According to HSE, Al4CO4 (Cmc21, orthorhombic) (+1% uniaxial strain along [100]) has a longest distance from C to its first shell of neighbours of 1.958 Å and a mean transverse strain of -0.349 %.
At the r²SCAN+D3(BJ) level, C5H6N2O5 (P-1) (+1.2% biaxial strain in the (001) plane) shows a longest distance from C to its first shell of neighbours of 1.499 Å and a strain normal to the (001) plane of -0.794 %.